Calculated properties

SnZnSeTe (P6₃mc) was studied in rVV10, where its hole mass (harmonic mean over directions) equals 0.237 m_e, its shear modulus (Hill average) equals 11.60 GPa, its Young's modulus (Hill average) equals 30.43 GPa, its elastic constant C11 equals 63.60 GPa and its elastic constant C12 equals 21.78 GPa.
Within r²SCAN, Li₄SrP₂ (R3̄m) is found to have an energy above hull of 0.0 meV/atom, a cohesive energy of 3.09 eV/atom and a density of 2.36 g/cm³.
PbGe₂I₆ (R3̄m) was studied in r2SCAN+rVV10 shifted to the HSE06 gap, where its refractive index at long wavelengths equals 2.68, its electronic permittivity equals 7.19, its refractive index at 589 nm equals 2.96, its birefringence at long wavelengths equals 0.085, its birefringence at 589 nm equals 0.142 and its onset of direct absorption at 1 per μm equals 2.83 eV.
NaSnS₂ (R3̄m) was studied in r2SCAN+rVV10, where its volume equals 21.6 Å³/atom.
Within r²SCAN, Na₂CeBiS₄ (P2/m) is found to have a site moments (Ce) of 1.00 μB.
Within r²SCAN, AgMgPt2O6 (Cmmm) is found to have a mean phonon frequency (Ag) of 172 cm-1, a mean phonon frequency (Mg) of 221 cm-1, a mean phonon frequency (Pt) of 197 cm-1 and a mean phonon frequency (O) of 497 cm-1.
ordered KBaAs₀.₅P₀.₅ (P4̄m2) was studied in PET-OMat-S (machine-learned potential), where its bulk modulus equals 23 GPa.
Zr2PdSi2 (P4/mbm) was studied in LDA, where its density of states within about 0.2 eV of the Fermi level equals 0.415 states/eV per atom.
BaAgAuSiTe4 (C2) was studied in r2SCAN + SOC (remark: The undoped crystal's own electrons and holes change the coefficient by 10 μV/K or more up to 10¹⁸ per cm³ at 300 K, up to 10¹⁹ at 600 K and up to 10¹⁹ at 900 K, and the second set's often at heavier doping and lower temperature too. Those values hang on the gap, and on giving electrons and holes the same relaxation time. r2SCAN usually makes a gap too narrow. HSE06 gives these bands a gap of 0.44 eV), where its undoped Seebeck coefficient (third, 300 K) equals -78 μV/K, its undoped Seebeck coefficient (third, 600 K) equals -61 μV/K and its undoped Seebeck coefficient (third, 900 K) equals -49 μV/K.
CaLa₂FeO₆ (P1̄) was studied in r2SCAN+U, where its quadrupole coupling size (La) equals 60.6 MHz, its highest NQR line (La) equals 13.0 MHz, its field gradient Vzz (Fe) equals 16.4 ×10²¹ V/m² and its field gradient's asymmetry (Fe) equals 0.64.
CuScTe (P4/nmm) was studied in r2SCAN+rVV10, where its magnetic moment equals 0.00 μB/atom.
Within r2SCAN+U, Co2Fe3V(PO4)6 (P1) is found to have an effective density of valence states at 300 K of 3e+20 per cm³, a distance to the next valence band of its spin of 0.08 eV and a distance to the valence top of the other spin of 0.18 eV.
Within r2SCAN with HSE06 band edges, a Pbᵢ center in PbUO₄ (Pbcm) (in the growth that favours it most) (remark: further charges may be stable) is found to have a formation energy with Fermi level in mid gap of 2.84 eV.
ScNiCu (Cmcm) was studied in GGA-PBEsol, where its volume equals 14.2 Å³/atom.
Within r2SCAN with the gap of HSE06, with independent particles, Ta₂NbN₅ (Cmcm) is found to have a film's extinction coefficient k at 248 nm of 1.88 and a film's refractive index n at 248 nm of 2.84.
Within r²SCAN, scheelite-type YVO₄ (-2% uniaxial strain along [001]) is found to have a lowest optical phonon at the zone centre (negative if imaginary) of 155.8 cm⁻¹, a mean electronic relative permittivity of 4.637, a long-wavelength refractive index (mean over directions) of 2.153 and a birefringence (extraordinary less ordinary index) of -0.095. As measured, unstrained YVO4 (tetragonal, I41/amd) has a size of the birefringence of 0.23 (single crystal, at 589 nm). As measured, unstrained YVO4 (zircon type, I41/amd) has a refractive index of 1.98 (at 589 nm, synthetic).
Within r²SCAN, a neutral Va_Ag center in Sc₃AgAu₂ (P4/mmm) (Ag-rich) is found to have a unrelaxed formation energy of 1.41 eV and a change of net moment of 0.0 μB.
Ti₃CN₂ (P3̄m1) was studied in r²SCAN, where its shear modulus equals 206 GPa and its Young's modulus equals 498 GPa.
Within r²SCAN, VNi5Pt2 (Pbam) is found to have a plasma frequency of 3.30 eV, a rms Fermi velocity of 1.98 ×10⁵ m/s, a resistivity times mean free path of 11.6 ×10⁻¹⁶ Ω m², a lowest plasma frequency of 2.82 eV, a highest plasma frequency of 3.63 eV and a resistivity times mean free path along best axis of 9.08 ×10⁻¹⁶ Ω m².
Within LDA, Ag₂CuAsSe₄ (Ama2) (remark: doubtful: it includes the strain energy of another functional's geometry) is found to have an energy relative to the I-4 order of 46.68 meV/atom.
Within r2SCAN with HSE06 band edges, a Mg_Li center in Li₈Nb₂O₉ (P1̄) (site 2i at 0.29 0.63 0.05) (remark: further charges may be stable) is found to have a transition level above valence band (+1/0) of 4.12 eV and a transition level below conduction band (+1/0) of 0.82 eV.
C₅H₁₀Ag₂N₄S₂ (P2/c) was studied in r2SCAN+rVV10, where its hole density of states mass equals 9.0 m_e, its effective density of valence states at 300 K equals 6.7e+20 per cm³ and its distance to the next valence band equals 0.00 eV.
Within r²SCAN, the (001) surface of K3NdV2O8 (P21/m) (ending in O (out of KVO2) over KVO (out of KVO2) and 2 O) is found to have a surface energy of 0.70 J/m2.
Ba₂NbO₃N (Immm) was studied in r²SCAN, where its electron mass (along b) equals 0.16 m_e and its electron mass (along a) equals 0.27 m_e.